First-principles data

intermetallic Y2Mg6Zr (P6/mmm); DFT (r2SCAN); width of the hyperbolic region 0.00 eV; average imaginary part of the interband relative permittivity (800–2500 nm) 39
intermetallic Mg6Ag10In (P-31m); DFT (r2SCAN); width of the hyperbolic region 0.00 eV; average imaginary part of the interband relative permittivity (800–2500 nm) 36
intermetallic HfBe2 (P6/mmm); DFT (r2SCAN); width of the hyperbolic region 0.00 eV; average imaginary part of the interband relative permittivity (800–2500 nm) 21
Ca2Pt4Ga3 (Cmce); DFT (r2SCAN); width of the hyperbolic region 0.00 eV; average imaginary part of the interband relative permittivity (800–2500 nm) 49
SrIn2Ge (P21/m); DFT (r2SCAN); width of the hyperbolic region 0.00 eV; average imaginary part of the interband relative permittivity (800–2500 nm) 33
intermetallic NiAuZn6 (C2/m); DFT (r2SCAN); width of the hyperbolic region 0.00 eV; average imaginary part of the interband relative permittivity (800–2500 nm) 35
calcium zirconium boride (CaZrB4) (P6/mmm); DFT (r2SCAN); width of the hyperbolic region 0.00 eV; average imaginary part of the interband relative permittivity (800–2500 nm) 9.4
FrKTe4 (P4/mmm); r²SCAN+rVV10; width of the hyperbolic region 3.74 eV; average imaginary part of the interband relative permittivity (800–2500 nm) 3.4
Ca2PdGa5 (Cmcm); DFT (r2SCAN); width of the hyperbolic region 0.00 eV; average imaginary part of the interband relative permittivity (800–2500 nm) 47
Yb2IrIn8 (P4/mmm); DFT (r2SCAN); width of the hyperbolic region 0.00 eV; average imaginary part of the interband relative permittivity (800–2500 nm) 55
intermetallic La2Ag6In (P-3m1); DFT (r2SCAN); width of the hyperbolic region 0.00 eV; average imaginary part of the interband relative permittivity (800–2500 nm) 41
intermetallic Mg5Al2 (C2/m); DFT (r2SCAN); width of the hyperbolic region 0.00 eV; average imaginary part of the interband relative permittivity (800–2500 nm) 67
ZnGa5Al4 (C2/m); DFT (r2SCAN); width of the hyperbolic region 0.00 eV; average imaginary part of the interband relative permittivity (800–2500 nm) 76
La3Pd4Ge2 (C2/m); DFT (r2SCAN); width of the hyperbolic region 0.00 eV; average imaginary part of the interband relative permittivity (800–2500 nm) 36
intermetallic SrNi2In9 (P6/mmm); DFT (r2SCAN); width of the hyperbolic region 0.00 eV; average imaginary part of the interband relative permittivity (800–2500 nm) 62
Sr2Pt6BSb (R-3m); DFT (r2SCAN); width of the hyperbolic region 0.00 eV; average imaginary part of the interband relative permittivity (800–2500 nm) 42
intermetallic Y2PtIn (P4/mmm); DFT (r2SCAN); width of the hyperbolic region 0.00 eV; average imaginary part of the interband relative permittivity (800–2500 nm) 26
intermetallic Zr3Rh2Ag (P4/mmm); DFT (r2SCAN); width of the hyperbolic region 0.00 eV; average imaginary part of the interband relative permittivity (800–2500 nm) 48
intermetallic Y2Au2Sn (P42/mnm); DFT (r2SCAN); width of the hyperbolic region 0.00 eV; average imaginary part of the interband relative permittivity (800–2500 nm) 40
intermetallic Sc5PdAl4 (P4/mmm); DFT (r2SCAN); width of the hyperbolic region 0.00 eV; average imaginary part of the interband relative permittivity (800–2500 nm) 28
yttrium tin nitride (Y4SnN3) (P63/mmc); DFT (r2SCAN); width of the hyperbolic region 0.00 eV; average imaginary part of the interband relative permittivity (800–2500 nm) 24
intermetallic Nb12PtAu3 (Pmmm); DFT (r2SCAN); width of the hyperbolic region 0.00 eV; average imaginary part of the interband relative permittivity (800–2500 nm) 71
intermetallic Ca4PdCu3 (Pmm2); DFT (r2SCAN); width of the hyperbolic region 0.00 eV; average imaginary part of the interband relative permittivity (800–2500 nm) 26
intermetallic SrAg2Sn2 (P4/nmm); DFT (r2SCAN); width of the hyperbolic region 0.00 eV; average imaginary part of the interband relative permittivity (800–2500 nm) 27